First-principles data

Q: What does r²SCAN give for Nb3TaAsP3 (Cm, No. 8) ((001) plane strained biaxially by -4.5%)?
A: The longest Ta bond length in the first coordination shell is 2.579 angstrom and the strain along the (001) plane normal is 3.953 %.